DFT results

DFT (PBEsol) gives AgAlSeSO8 [Cm] (remark: doubtful: two programs disagree under PBEsol) a calculated band gap E$_{g}$ of 1.92 eV.